Computed values

[GGA-PBE] Ga4PAs2Sb in Amm2: unit cell volume = 392.7 Å³, number of formula units Z = 2
[GGA-PBE] tin selenohypodiphosphate (Sn2P2Se6) in No. 14: unit cell volume (Z = 2) = 544.4 Å³, volume per atom = 27.22 Å³
[PBE+D3(BJ)] TiSSe in P3m1: unit cell volume = 57.86 Å³, number of atoms in the cell = 3
[r2SCAN meta-GGA] Ru2Ge in P-62m: unit cell volume (9 atoms) = 128.3 Å³
[r2SCAN meta-GGA] Pa3HfS4 in No. 221: unit cell volume (Z = 1) = 159.2 Å³
[GAM] Be2Si2AsP3 in No. 5: unit cell volume (16 atoms) = 276.6 Å³
[rev-vdW-DF2] orthorhombic BaI2 in Pnma: unit cell volume (12 atoms) = 497.2 Å³
[r2SCAN meta-GGA] Zr2Ru3In in No. 123: unit cell volume = 102.1 Å³, number of atoms in the cell = 6, volume per atom = 17.02 Å³
[DFT-LDA] RbO in No. 64: unit cell volume = 327.7 Å³, number of atoms in the cell = 16
[PET-MAD-S 1.6 (machine-learned potential)] gallium vanadate (GaVO4) in No. 12: unit cell volume (24 atoms) = 272.6 Å³
[MACE-MPA-0+D3(BJ) (machine-learned potential)] gold(I) cyanide (AuCN) in No. 160: unit cell volume (hexagonal axes) = 172.0 Å³, number of formula units Z = 3
[GGA-PBEsol] Ag2InGaO4 in C2/m: unit cell volume = 211.9 Å³, number of atoms in the cell = 16
[GGA-PBE] BiRuO3 in R3c: unit cell volume (hexagonal axes, Z = 6) = 369.5 Å³
[r2SCAN meta-GGA] LaF3 in R-3c: unit cell volume (hexagonal axes) = 337.2 Å³, number of atoms in the cell = 24, volume per atom = 14.05 Å³
[r2SCAN meta-GGA] LaPd5Cu2 in No. 139: unit cell volume (Z = 2) = 254.6 Å³
[GGA-PBEsol] BaAg2Tl in No. 51: unit cell volume = 211.8 Å³, number of formula units Z = 2
[PET-OMAD-S (machine-learned potential)] TiAgZnIn in P4mm: unit cell volume = 67.51 Å³, number of formula units Z = 1
[GFN1-xTB (tight binding)] Si2Ge3C in No. 44: unit cell volume = 233.7 Å³, number of formula units Z = 2
[vdW-DF-cx] niobium pentoxide (Nb2O5) in No. 139: unit cell volume = 265.4 Å³, number of atoms in the cell = 14
[HSEsol] Ga2AlAs3 in P3m1: unit cell volume = 134.3 Å³, number of formula units Z = 1
[r2SCAN+D3(BJ)] COS in R3m: unit cell volume (hexagonal axes, Z = 3) = 187.4 Å³
[GGA-PBEsol] Ti3Pt2NiSi3 in No. 156: unit cell volume (9 atoms) = 142.0 Å³
[r2SCAN meta-GGA] Hf3Zr3FeSn2 in P-62m: unit cell volume = 188.8 Å³, number of formula units Z = 1, volume per atom = 20.98 Å³
[GGA-PBEsol] Fe3Li3Se4 in No. 8 (remark: not the ground state): unit cell volume (Z = 2) = 374.2 Å³, volume per atom = 18.71 Å³